* Y2PBr3 [P4/mmm, #123]: PBEsol conventional cell volume (Z = 1) 172.6 Å³, volume per atom 28.77 Å³
* In2AlGaAs2Sb2 [Pm, #6]: GAM conventional cell volume 248.3 Å³, number of atoms in the cell 8
* full-Heusler Ba2AuSb: HSE06 conventional cell volume (16 atoms) 566.9 Å³
* TlAsSe2 [P2_1/c, #14]: BEEF-vdW (remark: it relaxed far from the starting structure) conventional cell volume 2059 Å³, number of formula units Z 16
* La6C2BiSb [Fm-3m, #225]: mBEEF conventional cell volume 1106 Å³, number of atoms in the cell 40
* La3Au3Bi2SbH3 [R3, #146]: PBEsol conventional cell volume (hexagonal axes, 36 atoms) 751.7 Å³, volume per atom 20.88 Å³
* YSc2In2N5 [I4/mmm]: PET-OMAD-S (machine-learned potential) conventional cell volume 248.5 Å³, number of formula units Z 2
* σ-Ta2Al: HSE06 conventional cell volume 506.1 Å³, number of formula units Z 10
* CaLa3Pt2Si2 [P1, #1]: r2SCAN conventional cell volume (Z = 2) 407.5 Å³
* As2O3 [P2_1/c, #14]: PBE conventional cell volume 379.4 Å³, number of formula units Z 4, volume per atom 18.97 Å³
* Ti2NbCo4Ge4 [Immm, #71]: PBEsol conventional cell volume 293.7 Å³, number of atoms in the cell 22
* Heusler MnRh2Sn [Fm-3m, #225]: r2SCAN+rVV10 conventional cell volume 242.1 Å³, number of atoms in the cell 16
* Li2ScTa [Pmm2, #25]: PBEsol conventional cell volume (Z = 1) 74.22 Å³, volume per atom 18.55 Å³
* NaBaAgGeSe4 [I-4]: SevenNet-0 (machine-learned potential) conventional cell volume 457.8 Å³, number of atoms in the cell 16, volume per atom 28.61 Å³
* Ta6O [C2/c, #15]: r2SCAN conventional cell volume (28 atoms) 456.7 Å³
* TaCo2 [Fd-3m, #227]: PBEsol conventional cell volume 292.5 Å³, number of atoms in the cell 24, volume per atom 12.19 Å³